Formula	Space group	Theory	Remark	Result
antifluorite rubidium telluride	Fm-3m	PET-OMat-S (machine-learned potential)	-	unit cell volume 636.8 Å³; number of formula units Z 4
orthorhombic Zn3SSeTe	Imm2	r²SCAN+SOC	-	unit cell volume (Z = 2) 281.5 Å³
trigonal Sr2VO3	P-3m1	MACE-MPA-0 (machine-learned potential)	not the ground state	unit cell volume (Z = 1) 88.45 Å³; volume per atom 14.74 Å³
cubic MnPd2Ga	Fm-3m	optPBE-vdW	-	unit cell volume (16 atoms) 239.7 Å³; volume per atom 14.98 Å³
hexagonal Sc6RuGe2	P-62m	DFT-r2SCAN	-	unit cell volume (Z = 1) 184.0 Å³; volume per atom 20.44 Å³
tetragonal HfTiN2	P4/mmm	PET-OMAD-S (machine-learned potential)	-	unit cell volume (4 atoms) 41.78 Å³; volume per atom 10.45 Å³
tetragonal ScCu8	I4/mmm	DFT-r2SCAN	-	unit cell volume 225.7 Å³; number of formula units Z 2; volume per atom 12.54 Å³
CaLi2SiTe4	I-42m	DFT-PBEsol	-	unit cell volume 446.0 Å³; number of atoms in the cell 16
hexagonal Nb3AlC2	P63/mmc	DFT-r2SCAN	-	unit cell volume 161.3 Å³; number of atoms in the cell 12
cubic Mn3AlC	Pm-3m	DFT-PBE	-	unit cell volume 54.86 Å³; number of atoms in the cell 5
orthorhombic Ba2Te2Se3S	Fmm2	DFT-r2SCAN	-	unit cell volume 994.3 Å³; number of formula units Z 4
B3 aluminum arsenide	-	r²SCAN+D4	-	unit cell volume 181.4 Å³; number of formula units Z 4; volume per atom 22.67 Å³